Calculated properties

With r²SCAN+U and HSE06, we obtain for Cs2TlVF6 [R-3m] a frequency of the highest polar LO mode of 551 cm^-1.
Calculations on orthorhombic SrZnOSe [Cmc21, no. 36] with r²SCAN yield a frequency of the highest polar LO mode of 579 cm^-1.
With r²SCAN and r²SCAN+rVV10, we obtain for tetragonal RbNaS [P4/nmm, no. 129] a frequency of the highest polar LO mode of 279 cm^-1.
Calculations on Ag5Co2F12 [C2/m] with PBEsol+U yield a frequency of the highest polar LO mode of 603 cm^-1.
Calculations on triclinic BiMgMnO6 [P-1, no. 2] with r²SCAN+U and HSE06 yield a frequency of the highest polar LO mode of 673 cm^-1.
Calculations on LaAgSe2 [P21/c] with r²SCAN and r²SCAN+rVV10 yield a frequency of the highest polar LO mode of 207 cm^-1.
Calculations on triclinic LaB2O4Cl [P-1, no. 2] with r²SCAN yield a frequency of the highest polar LO mode of 1565 cm^-1.
With r²SCAN+U and HSE06, we obtain for Fe2TiO5 [Cmcm] a frequency of the highest polar LO mode of 848 cm^-1.
With r²SCAN+U and HSE06, we obtain for monoclinic Ca2AlVO5 [Cm, no. 8] a frequency of the highest polar LO mode of 901 cm^-1.
Calculations on monoclinic KLiMnO2 [C2/m, no. 12] with r²SCAN+U and HSE06 yield a frequency of the highest polar LO mode of 631 cm^-1.
With r²SCAN+U and HSE06, we obtain for tetragonal cobalt manganite (CoMn2O4) [I41/amd, no. 141] a frequency of the highest polar LO mode of 721 cm^-1.
With r²SCAN and HSE06, we obtain for GdY7O12 [I212121] a frequency of the highest polar LO mode of 628 cm^-1.